Simulation summary

Within LDA, antiperovskite Sc3InC (Pm-3m) is found to have a volume per atom of 17.6 A^3/atom.

ZnO (-2% uniaxial strain parallel to [0001]) was studied in PBEsol, where its average lateral strain equals 0.679 %.

Within r²SCAN, VNa₂KO₄ (I-42m, #121) is found to have a volumetric mass density of 2.78 g/cc, an E_hull (compound itself excluded from the hull) of 1 meV atom⁻¹ and a cohesive energy of the solid of 4.74 eV/atom.

AgScP2Se6 (P-31c) was studied in HSEsol, where its ΔE_f equals -0.65 eV/atom.

Within HSE06, AlInTe₂ (I4/mcm, #140) is found to have a calculated lowest direct bandgap of 0.26 eV.

Co2MnWO6 (R3) was studied in r2SCAN+U, where its ΔE_f equals -1.81 eV/atom.

half-Heusler TiNiGe (F-43m) (at 3 GPa) was studied in GW (G₀W₀@PBE), where its calculated band-gap energy equals 0.99 eV.

Hg₃Te₂O₄F₄ (P-1, #2) was studied in HSE06, of the electrons alone, at long wavelengths, where its Δn equals 0.237 and its index of refraction equals 1.739.

TaInCa₂O₆ (I4/m, #87) was studied in r²SCAN, where its volumetric mass density equals 6.17 g/cc, its E_hull (compound itself excluded from the hull) equals 67 meV atom⁻¹ and its cohesive energy of the solid equals 6.07 eV/atom.

Within HSE06 defect energies with mass action, MoS₂ containing 10^20.51 Nb atoms/cm³, grown at 1100 °C and anion richness 0.7 (0 = anion-poor, 1 = anion-rich) (remark: in holes, at the solubility limit) is found to have a log10 of the doping limit per cubic centimeter of 20.58.

Within r²SCAN, CsCl-type CoSi (Pm-3m, #221) is found to have a volume per atom of 10.6 A^3/atom.

Within r²SCAN, Mn2Fe3Ni9P7 (P-6) is found to have a volumetric mass density of 7.15 g/cc, an E_hull (compound itself excluded from the hull) of 28 meV atom⁻¹, a cohesive energy of the solid of 4.59 eV/atom and a DOS at E_F of 0.36 per eV per atom.

Ga₂Se₃ (C222₁, #20) was studied in r2SCAN with spin-orbit coupling, where its r2SCAN spin splitting at the valence band maximum equals 3 meV, its r2SCAN-calculated Rashba SOC parameter α of the VB edge equals 0.11 eV Å, its r²SCAN VB-edge uniaxial spin fraction equals 61 %, its r2SCAN overall share of valence-band-edge spins along a single axis equals 59 % and its CBM spin splitting (r2SCAN) equals 0.000 meV.

BeCu₄Sc (P-6m2, #187) was studied in r²SCAN, where its volumetric mass density equals 6.50 g/cc, its E_hull (compound itself excluded from the hull) equals 84 meV atom⁻¹, its cohesive energy of the solid equals 4.02 eV/atom and its DOS at E_F equals 0.60 per eV per atom.

K₃Si₃B₂O₁₀Cl (P2₁2₁2, #18) was studied in the Bethe-Salpeter equation (on r2SCAN's bands), where its total oscillator strength density of the lowest-lying bright exciton equals 0.51 per nm³, its E(S_1) − E(T_1) equals 229.7 meV, its f_osc (first bright exciton, optimal polarization) equals 1.5 per nm³, its BSE binding energy of the lowest singlet exciton equals 1.068 eV, its energy of the first bright exciton relative to the lowest singlet exciton equals 0.000 meV and its energy of the first non-dark singlet exciton relative to the lowest singlet equals 0.000 meV.

NbMo2 (P-3m1) was studied in LDA, where its volume per atom equals 15.7 A^3/atom.